With r²SCAN, we obtain for CaCuSn$_3$ (Cmmm) an abs(C$_Q$) for Cu of 10.1 MHz and a highest pure quadrupole resonance frequency of copper of 5.14 MHz.

With r²SCAN, we obtain for Ti5CoGa4 (P4/mmm) an occupation n_4p per Ga atom of 2.4 and a band center ε_4p − E$_F$ of occupied Ga states of -3.21 eV.

Calculations on fluorite-type SnO$_2$ (Fm$\bar{3}$m) with PBEsol yield an E$_{form}$ of -1.51 eV/atom. Experimentally, SnO2 (rutile, P42/mnm) has a formation enthalpy of -138.8 kcal/mol, or -2.006 eV/atom.

Calculations on 413 MAX phase Ti$_4$AlN$_3$ ((10$\bar{1}$0) in-plane biaxial strain of +3%) with PBEsol yield a strain energy of 25.66 meV atom⁻¹ and an average in-plane stress (σ$_{xx}$ + σ$_{yy}$)/2 (tensile > 0) of 11.96 GPa.

With SevenNet-0 (machine-learned potential), we obtain for Ir$_2$Rh (I4/mmm) an E$_{form}$ of 0.00 eV/atom.

Calculations on CrMnSb$_2$ (P$\bar{3}$m1) with r²SCAN yield a plasma energy of 4.45 eV, an rms Fermi velocity ⟨v_F²⟩^(1/2) of 6.69 ×10⁵ m/s, a ρ·λ of 18.0 ×10⁻¹⁶ Ω m², a minimum plasma frequency of 4.32 eV, a maximum plasma frequency of 4.51 eV and a resistivity–mean free path product along the best axis of 17.6 ×10⁻¹⁶ Ω m².

With HSE06, we obtain for high-temperature clinoenstatite (MgSiO$_3$) a theoretical energy gap of 6.58 eV. Experiment gives MgSiO3 (enstatite, Pbca) a band gap of 8.8 eV (300 K, normal-incidence specular reflectance).

Calculations on AuPuO$_5$ (P$\bar{1}$) with r²SCAN yield a m* of holes at 2° from the c-axis of 0.84 m₀, an effective hole mass along a direction 9 degrees from the crystallographic b axis of 1.5 m₀ and a m$_h$* (9° from a*) of 5.7 m₀.

With r²SCAN, we obtain for Hf$_2$Cu$_2$Sn (Cmmm) a bare Drude plasma energy of 4.16 eV, a lowest bare plasma energy over all polarisations of 3.56 eV, a lowest plasmon energy ħω_pl of 16.14 eV, an α$_s$ (opaque sample) of 45 %, a visible light transmittance of a 10 nm film of 23 % and a width of the photon-energy range with hyperbolic dispersion of 0.00 eV.

Calculations on Ba2LuPaO6 (Fm-3m) with r²SCAN yield an energy above the hull (EAH) of 20 meV atom⁻¹, a cohesive energy of 6.81 eV/atom, a mass density of 7.78 g/cm³ and a formation energy with SOC of -3.637 eV/atom.

With r²SCAN+rVV10, we obtain for Ca$_5$MnSe$_6$ (C2/m) (T/K = 600) a third-order force as a percentage of the second-order force for classical thermal displacements of 26 and a four-phonon percentage of the total scattering rate of heat-carrying phonons of 29.

Calculations on ScHf$_2$ZnN (P4/mmm) with r²SCAN (remark: metallic, and in good metals electrons carry most of the heat) yield a B/G ratio of 1.49, a longitudinal elastic wave velocity (v$_l$) of 5.38 km/s, a transverse sound velocity of 3.20 km/s, a v$_m$ of 3.54 km/s, a Debye temperature of 413 K and a lower limit of lattice thermal conductivity of 1.0 W/m·K.

With r²SCAN, we obtain for Sr$_6$Ca$_7$ (R$\bar{3}$m) (remark: metallic, and in good metals electrons carry most of the heat) a B/G ratio of 1.68, a longitudinal elastic wave velocity (v$_l$) of 3.61 km/s, a transverse sound velocity of 2.08 km/s, a v$_m$ of 2.31 km/s, a Debye temperature of 186 K and a lower limit of lattice thermal conductivity of 0.32 W/m·K.

Calculations on monoclinic Co$_3$Se$_4$ with r²SCAN yield an average Bader volume of Co of 10.5 Å³ and an average Bader volume of Se of 21.7 Å³.

With PBEsol, we obtain for CaIn$_2$GeO$_6$ (R3) (ordered, space group R3, 60% unlike pairs) (remark: doubtful) a hole effective mass (harmonic mean over directions) of 3.776 m₀.

Calculations on Ba$_{11}$In$_6$O$_3$ (I4/mcm) with r²SCAN yield a mean on-site force constant Φ$_{ii}$ of Ba of 48 N/m, a mean on-site force constant Φ$_{ii}$ of In of 44 N/m and a mean on-site force constant Φ$_{ii}$ of O of 42 N/m.